With r2SCAN+rVV10, we obtain for Ca3Y3ScSe8 [R-3m] a mean Bader charge on calcium atoms of 1.45 e, a mean Bader charge on yttrium atoms of 1.85 e, a mean Bader charge on scandium atoms of 1.76 e and a mean Bader charge on selenium atoms of -1.46 e.
Calculations on CdO [#156] with r2SCAN + SOC (remark: The undoped crystal's own electrons and holes change the coefficient by 10 μV/K or more up to 10¹⁹ per cm³ at 300 K, up to 10²⁰ at 600 K and up to 10²⁰ at 900 K, and the second set's often at heavier doping and lower temperature too. Those values, of which some even have their sign reversed, hang on the gap, and on giving electrons and holes the same relaxation time. r2SCAN usually makes a gap too narrow) yield an intrinsic thermopower at 300 K with a scattering rate proportional to the density of states of -104 μV/K, an intrinsic thermopower at 600 K with a scattering rate proportional to the density of states of -56 μV/K and an intrinsic thermopower at 900 K with a scattering rate proportional to the density of states of -42 μV/K.
With r2SCAN, we obtain for NiPtTi2Ge2 [#160] (+1% uniaxial deformation along [0001]) an average volume per atom of 16 A^3/atom.
With HSE06, we obtain for a La2OSeF2(0001) slab [#166] (outermost layer F, subsurface F and La, from the bulk band edges) a surface EA of 1.6 eV.
With r2SCAN, we obtain for Pd3NiGe4 [#6] a CIELAB lightness L* of 80, an a* coordinate in CIELAB color space of -2, a colour coordinate b* of 1 and a CIE 1976 a,b chroma of 2.
Calculations on Zn8MgY3 [#160] with r2SCAN yield a density of states at the Fermi level of 0.40 per eV per atom.
With r2SCAN, we obtain for BiNiMg14 [#187] a width of the energy range where the principal components of Re ε differ in sign of 0.00 eV and a mean imaginary part of the interband dielectric function from 800 to 2500 nm of 69.
With r2SCAN+rVV10 with HSE06 band edges, we obtain for a P-site vacancy (VP) in AsP5 [#8] (2a position (0.04, 0, 0.49), optimal growth conditions for forming this defect) a charge-state 0 formation energy (EF at the VB maximum) of 1.83 eV and a charge-state -1 formation energy (EF at the VB maximum) of 1.88 eV.
Calculations on Fe5Hf [#216] (pressure: 7.5 GPa) with optPBE-vdW yield a net magnetic moment μ of 1.6 μB per atom.
Calculations on CaGaGe [C2/m] with r2SCAN yield a free-carrier plasma energy without interband screening of 3.29 eV, a minimum unscreened ħω_p over polarizations of 2.80 eV, a ħω of the lowest plasmon of 13.96 eV, a solar absorptance of an opaque sample of 48 %, a visible transmittance T_vis at a film thickness of 10 nm of 18 % and a width of the energy range where the principal components of Re ε differ in sign of 0.00 eV.
Calculations on Ga2NiCl8 [#15] with r2SCAN+U+rVV10 and HSE06 yield a highest polar LO phonon frequency of 436 cm⁻¹.
With HSE06, we obtain for Ag2InGaF6 [C2/m] a lowest zone-center optical phonon frequency (negative if imaginary) of -43.75 cm⁻¹.
Calculations on AlIr4Sc2Si3 [#115] with r2SCAN yield an average volume per atom of 16 A^3/atom.
With r2SCAN+rVV10, we obtain for SnPdLi2 [#216] an a* − b* of -52.
With r2SCAN, we obtain for Sc2TiTaN4 [P2/m] a R at λ = 450 nm of 22 %, a R at λ = 550 nm of 65 %, a R at λ = 633 nm of 78 % and a R at λ = 650 nm of 79 %.
Calculations on CB electrons in Cs2Se3 [#36] with HSE06 + SOC yield a thermoelectric power (TEP) at 900 K with doping of 1e+18 per cubic centimetre of -602 μV/K, a thermoelectric power (TEP) at 900 K with doping of 1e+19 per cubic centimetre of -404 μV/K, a thermoelectric power (TEP) at 900 K with doping of 1e+20 per cubic centimetre of -213 μV/K and a thermoelectric power (TEP) at 900 K with doping of 1e+21 per cubic centimetre of -57 μV/K.
Calculations on a neutral S-site vacancy (VS) (site 4 of 7) in W3TaS7Te [#1] (24-atom cell, chemical potentials of the pure elements) with r2SCAN+D3(BJ) yield a formation energy of 3.5 eV.
Calculations on Sc4Mg3Se8 [#12] with HSE06 yield a calculated electronic band gap of 0.0 eV.
With r2SCAN+rVV10 shifted to the HSE06 gap, we obtain for ZrS2Cl2 [#12] a static index of refraction (electronic only) of 2.25, an electronic dielectric constant of 5.06, an index of refraction at 589 nm of 2.36, a birefringence in the long-wavelength limit of 0.080, a Δn at 589 nm of 0.100 and a direct absorption onset at α = 1 μm⁻¹ of 3.03 eV.
With HSE06, we obtain for a Sc4BBrCl4(0 1 0) slab [#12] (5.3 Å thin film) an electronic density of states near the Fermi level (within about 0.2 eV) of 0.308 states/eV per atom.
With r2SCAN+rVV10, we obtain for Fm-3m NaH(100) on Fm-3m MgSe(100) a work of separation (WoS) of 0.385 J m-2, a shortest interatomic distance across the interface of 2.11 Å and an interface dipole potential of -2.81 eV.
With r2SCAN + SOC, we obtain for wurtzite LiCl a VB split-off energy of 0.13 eV, a valence-band spin splitting Δv of 0.00 meV and a conduction band spin-splitting energy of 0.00 meV.
With r2SCAN, we obtain for Zn2RhMg [#123] a plasma frequency ωp of 6.43 eV, a square root of the mean-square Fermi velocity of 7.06 ×10⁵ m/s, a ρ0λ product of 8.91 ×10⁻¹⁶ Ω m², a smallest intraband plasma frequency of 5.64 eV, a maximum plasma energy ħω_p of 6.80 eV and a product of resistivity and electron mean free path along the most favourable axis of 8.57 ×10⁻¹⁶ Ω m².
With PBEsol, we obtain for NbIr2Cu [P4/mmm] a B0 of 282 GPa.
With r2SCAN+rVV10, we obtain for LuPoBr [#59] an energy above the ground-state hull of 34 meV/atom, an energy of cohesion of 4.39 eV per atom, a density ρ of 7.48 g/cc and a heat of formation with spin-orbit effects included of -1.478 eV per atom.
With r2SCAN+rVV10, we obtain for Li2BaIrCl8 [P-1] an average electron effective mass of 9.10 m₀.
With r2SCAN+rVV10, we obtain for NaAcCl4 [I41/amd] an energy above the ground-state hull of 60 meV/atom, an energy of cohesion of 4.33 eV per atom, a density ρ of 3.92 g/cc and a heat of formation with spin-orbit effects included of -2.626 eV per atom.
With MACE-MPA-0 (machine-learned potential), we obtain for Li2Sr2AsPO8 [#38] an average volume per atom of 14 A^3/atom.
Calculations on InLiRb2F6 [#225] with HSE06 yield a calculated electronic band gap of 7.8 eV.
Calculations on C4Se6 [P21/c] with PBEsol+D3(BJ) yield a harmonic mean of the directional hole effective masses of 1.373 m₀.
Calculations on the (10-10) surface of CaNi2Ga [P63/mmc] (3.5 Å film) with HISS yield an E_vac − EF of 3.1 eV.
With r2SCAN, we obtain for a SnCa3Se4(0001) slab [#166] a surface ionisation energy of 5.2 eV.